Calculated properties

1. ScRh on Si(111): r2SCAN with HSE06 band edges (remark: this method failed its lab check) electron barrier height 0.40 eV, hole barrier height 0.72 eV
2. CaMgPt2Al (I-4m2, No. 119): DFT-r2SCAN computed Eg 0.00 eV
3. RbNaSiF6 (P312): DFT-r2SCAN E_form -3.36 eV/atom
4. Fm-3m nickel (100) deposited on P4/nmm PrSF (001): r2SCAN+rVV10 shortest distance across the interface 2.23 Å, potential step due to the interface dipole 0.19 eV
5. copper(II) tetracyanoborate (CuB2C8N8) (C2/m, No. 12), two-dimensional crystal, 2 layers thick: r2SCAN+D3(BJ) energy of cleavage 0.44 J/m^2
6. ZnMnAl4Se8 (P-4, No. 81), (100) face, top layer 2 Se (out of 3 Se), then MnAl2, from the bulk band edges: r2SCAN+rVV10 surface EA 4.30 eV
7. ordered TiPtGe0.5Si0.5 (P-4m2, No. 115): DFT-PBEsol volume 16.9 Å3/atom
8. BiTeO4 (C2), at 300 K: DFT-r2SCAN phonon frequency below which 50% of the heat is carried 45 cm-1, phonon frequency below which 90% of the heat is carried 395 cm-1
9. AuSbS3 (Cmc21): rVV10 lowest optical phonon frequency at Γ (imaginary shown as negative) 10.10 cm-1
10. beta-Ga2O3 (C2/m), C on O's site next to Ti on Ga's site: DFT-HSE06 Eb for Fermi level in the middle of the gap (positive = bound) -0.84 eV, Eb for Fermi level at the conduction band minimum (positive = bound) 0.51 eV, Eb for neutral pair from neutral constituents (positive = bound) 0.20 eV
11. β-Al0.75In0.5Ga0.75O3–β-Al1.25In0.25Ga0.5O3 heterointerface, coherently strained to (001)-oriented β-Ga2O3: a dielectric-dependent hybrid+SOC (remark: this method failed a lab check: barrier for holes) valence-band edge of β-Al0.75In0.5Ga0.75O3 above that of β-Al1.25In0.25Ga0.5O3 0.345 eV
12. SrCa2In2Ge (Cmcm, No. 63): DFT-r2SCAN zz component of the Ge electric-field-gradient tensor in its principal axis system -5.82 ×10²¹ V/m², electric field gradient asymmetry η at the germanium nucleus 0.83, Ge quadrupolar coupling constant CQ (absolute value) 27.6 MHz, highest nuclear quadrupole resonance frequency of germanium 4.33 MHz